PET-OMat-S (machine-learned potential) predicts that HfZrC2 (Imma) has a unit-cell volume (32 atoms) of 409.4 Å³ and a volume per atom of 12.79 Å³. SevenNet-0 (machine-learned potential) predicts that SrCaCl$_{4}$ (Cmmm, #65) has a unit cell volume of 382.2 Å³, a number of formula units Z of 2 and a volume per atom of 31.85 Å³. DFT-PBEsol predicts that Ta$_{3}$Fe$_{3}$Co$_{5}$Sn (Cm, #8) has a cell volume V (Z = 2) of 301.0 Å³. AM05 predicts that rutile stannic oxide (P4$_{2}$/mnm, #136) has a volume of the unit cell (6 atoms) of 75.70 Å³. DFT-PBEsol gives Sn$_{4}$P$_{5}$N$_{3}$ (R3, #146) a cell volume V (hexagonal axes) of 604.6 Å³ and a number of formula units Z of 3. PET-MAD-S 1.6 (machine-learned potential) predicts that Nb2RuSi2 (P4/mbm) has a cell volume V of 149.4 Å³, a number of atoms in the cell of 10 and a volume per atom of 14.94 Å³. DFT-r2SCAN gives KCaO$_{3}$(O$_{2}$)$_{2}$ (C2, #5) a unit cell volume of 273.1 Å³ and a number of formula units Z of 2. vdW-DF2 gives LuNiC2 (Amm2) a volume of the conventional unit cell of 99.68 Å³ and a number of formula units Z of 2. DFT-r2SCAN predicts that SrMnN$_{2}$ (P2$_{1}$/c, #14) has a volume of the conventional unit cell (16 atoms) of 230.7 Å³ and a volume per atom of 14.42 Å³. SevenNet-0 (machine-learned potential) predicts that Zr$_{3}$WO$_{8}$ (P1, #1) has a volume of the unit cell of 145.2 Å³ and a number of formula units Z of 1. DFT-HSE06 predicts that Zr$_{3}$ScCd$_{4}$ (I4mm, #107) has a unit cell volume (Z = 2) of 355.2 Å³. r2SCAN+rVV10 gives CSb$_{3}$ (C2/m, #12) a unit-cell volume (16 atoms) of 462.1 Å³. r2SCAN+U predicts that Ni4CoO8 (C2/m) has a unit-cell volume of 259.2 Å³ and a number of atoms in the cell of 26. DFT-PBEsol predicts that Mg$_{2}$LaCo$_{9}$ (R-3m, #166) has a cell volume V (hexagonal axes) of 476.2 Å³, a number of formula units Z of 3 and a volume per atom of 13.23 Å³. DFT-PBEsol gives CaCdSn2O6 (Imm2) a cell volume V of 248.1 Å³ and a number of formula units Z of 2. MACE-MPA-0 (machine-learned potential) predicts that Mn$_{3}$Pt (P-4m2, #115) (remark: doubtful) has a volume of the conventional unit cell of 53.91 Å³ and a number of formula units Z of 1.